Computed values

formula & symmetry & functional & remark & result \\
\hline
PbMg$_{4}$P$_{2}$As$_{2}$ & #123 & r²SCAN & - & unit cell volume 220.8 Å³; number of atoms in the cell 9; volume per atom 24.54 Å³ \\
Bi$_{2}$Rh & #140 & PBE & - & unit-cell volume (12 atoms) 285.2 Å³; volume per atom 23.77 Å³ \\
GeSi$_{5}$ & #155 & r²SCAN & - & cell volume (hexagonal axes, 36 atoms) 737.8 Å³ \\
NaBC & #187 & PET-OMAD-S (machine-learned potential) & - & cell volume (3 atoms) 28.42 Å³; volume per atom 9.472 Å³ \\
Al4PAs2Sb & Amm2 & PBE & - & unit cell volume 390.7 Å³; number of formula units Z 2 \\
thallium niobate & #99 & PBEsol & doubtful: it relaxed to a cell whose proportions differ from the given one's by over 8% & volume of the unit cell (5 atoms) 78.19 Å³ \\
WC-type molybdenum mononitride & #187 & PET-OMAD-S (machine-learned potential) & - & unit-cell volume 19.79 Å³; number of atoms in the cell 2 \\
CuAu-ordered Ga$_{2}$PAs & #115 & PET-OMAD-S (machine-learned potential) & - & unit cell volume 85.47 Å³; number of formula units Z 1; volume per atom 21.37 Å³ \\
AgPd$_{5}$ & #65 & r²SCAN & - & unit cell volume (12 atoms) 183.5 Å³ \\
sodium hexafluorohafnate & #162 & SCAN & - & cell volume V (9 atoms) 122.9 Å³ \\
Nb$_{3}$Ta$_{2}$C$_{5}$ & #187 & PBEsol & - & volume of the unit cell 113.4 Å³; number of atoms in the cell 10 \\
Rh$_{2}$Al$_{2}$ZnO$_{7}$ & #2 & r²SCAN & - & volume of the conventional unit cell (Z = 2) 247.0 Å³ \\